DFT results

Q: What does HSE06 hybrid DFT give for ZnBeO₂ (space group I4̄2d)?
A: The BTE-calculated κ_latt in the direction of easiest heat flow at 300 K (DFT-HSE06) is 27.57 W/(m·K).

Q: What does HSE06 hybrid DFT give for wurtzite zinc oxide (temperature: 300)?
A: The BTE-calculated κ_latt in the direction of easiest heat flow at 300 K (DFT-HSE06) is 58.83 W/(m·K), the isotopically pure mean κL at 300 K (HSE06, BTE) is 63.03 W/(m·K), the fraction of the scattering of heat-carrying phonons arising from four-phonon (4ph) processes in an HSE06 Boltzmann transport calculation at 300 K is 11.8 %, the phonon mean free path at 50% cumulative lattice thermal conductivity at 300 K (BTE, HSE06) is 191.0 nm, the a-axis lattice thermal conductivity at 300 K (BTE, HSE06) is 55.79 W/(m·K) and the lattice thermal conductivity along the b axis at 300 K from the Boltzmann transport equation with HSE06 is 55.79 W/(m·K).
Experimentally, it has a thermal conductivity of 60 W/(m K) (wurtzite, in the basal plane).

Q: What does HSE06+D3 give for Ge2Te3 (space group C2/m) (temperature: 300)?
A: The BTE-calculated κ_latt in the direction of easiest heat flow at 300 K (DFT-HSE06) is 0.92 W/(m·K), the isotopically pure mean κL at 300 K (HSE06, BTE) is 0.72 W/(m·K), the fraction of the scattering of heat-carrying phonons arising from four-phonon (4ph) processes in an HSE06 Boltzmann transport calculation at 300 K is 15.1 %, the phonon mean free path at 50% cumulative lattice thermal conductivity at 300 K (BTE, HSE06) is 6.0 nm, the a-axis lattice thermal conductivity at 300 K (BTE, HSE06) is 0.63 W/(m·K) and the lattice thermal conductivity along the b axis at 300 K from the Boltzmann transport equation with HSE06 is 0.92 W/(m·K).

Q: What does HSE06 hybrid DFT give for ZnMnS₂ (space group I4̄2d) (temperature: 300) (remark: without scattering by spins)?
A: The BTE-calculated κ_latt in the direction of easiest heat flow at 300 K (DFT-HSE06) is 26.20 W/(m·K), the isotopically pure mean κL at 300 K (HSE06, BTE) is 25.36 W/(m·K), the a-axis lattice thermal conductivity at 300 K (BTE, HSE06) is 23.28 W/(m·K), the lattice thermal conductivity along the b axis at 300 K from the Boltzmann transport equation with HSE06 is 23.28 W/(m·K) and the component of the lattice thermal conductivity tensor along c at 300 K (DFT-HSE06, BTE) is 26.20 W/(m·K).

Q: What does HSE06 hybrid DFT give for GaAl3N4 (space group R3m) (temperature: 300, grain: 20)?
A: The BTE-calculated κ_latt in the direction of easiest heat flow at 300 K (DFT-HSE06) is 162.74 W/(m·K), the isotopically pure mean κL at 300 K (HSE06, BTE) is 136.68 W/(m·K), the fraction of the scattering of heat-carrying phonons arising from four-phonon (4ph) processes in an HSE06 Boltzmann transport calculation at 300 K is 2.0 %, the phonon mean free path at 50% cumulative lattice thermal conductivity at 300 K (BTE, HSE06) is 129.1 nm, the a-axis lattice thermal conductivity at 300 K (BTE, HSE06) is 162.74 W/(m·K) and the lattice thermal conductivity along the b axis at 300 K from the Boltzmann transport equation with HSE06 is 162.74 W/(m·K).

Q: What does HSE06 hybrid DFT give for MgW₆O₁₂ (space group R3) (temperature: 300)?
A: The BTE-calculated κ_latt in the direction of easiest heat flow at 300 K (DFT-HSE06) is 14.82 W/(m·K), the isotopically pure mean κL at 300 K (HSE06, BTE) is 10.62 W/(m·K), the fraction of the scattering of heat-carrying phonons arising from four-phonon (4ph) processes in an HSE06 Boltzmann transport calculation at 300 K is 2.1 %, the phonon mean free path at 50% cumulative lattice thermal conductivity at 300 K (BTE, HSE06) is 158.0 nm, the a-axis lattice thermal conductivity at 300 K (BTE, HSE06) is 8.47 W/(m·K) and the lattice thermal conductivity along the b axis at 300 K from the Boltzmann transport equation with HSE06 is 8.47 W/(m·K).

Task: estimate the HSE06 hybrid DFT result for Li5YS4 (space group Immm) (temperature: 300).
Answer: BTE-calculated κ_latt in the direction of easiest heat flow at 300 K (DFT-HSE06) 6.16 W/(m·K), isotopically pure mean κL at 300 K (HSE06, BTE) 4.27 W/(m·K), fraction of the scattering of heat-carrying phonons arising from four-phonon (4ph) processes in an HSE06 Boltzmann transport calculation at 300 K 8.1 %, phonon mean free path at 50% cumulative lattice thermal conductivity at 300 K (BTE, HSE06) 20.8 nm, a-axis lattice thermal conductivity at 300 K (BTE, HSE06) 6.16 W/(m·K) and lattice thermal conductivity along the b axis at 300 K from the Boltzmann transport equation with HSE06 3.26 W/(m·K)